First-principles data

beta-vanadyl phosphate (Pnma), temperature: 300 by Boltzmann equation in PBEsol => average lattice thermal conductivity at 300 K from the Boltzmann transport equation (PBEsol) 4.50 W m-1 K-1, phonon thermal conductivity κph in the direction where it is lowest, from the Boltzmann equation with the PBEsol functional at 300 K 1.45 W m-1 K-1, ratio of κph in the most conductive direction to that in the least conductive (300 K, Boltzmann equation, PBEsol) 4.81, phonon ⟨Γ/ω⟩ at 300 K (PBEsol, BTE) 2.1 %, relative contribution of phonon coherences to the lattice thermal conductivity at 300 K (BTE, PBEsol) 12 %
rhodium trifluoride (R3̄c), temperature: 300 by Boltzmann equation in PBEsol => average lattice thermal conductivity at 300 K from the Boltzmann transport equation (PBEsol) 24.96 W m-1 K-1
AsKMg (P4/nmm), temperature: 300 by Boltzmann equation in PBEsol => average lattice thermal conductivity at 300 K from the Boltzmann transport equation (PBEsol) 3.85 W m-1 K-1, phonon thermal conductivity κph in the direction where it is lowest, from the Boltzmann equation with the PBEsol functional at 300 K 1.61 W m-1 K-1, ratio of κph in the most conductive direction to that in the least conductive (300 K, Boltzmann equation, PBEsol) 3.09, phonon ⟨Γ/ω⟩ at 300 K (PBEsol, BTE) 1.5 %, relative contribution of phonon coherences to the lattice thermal conductivity at 300 K (BTE, PBEsol) 2 %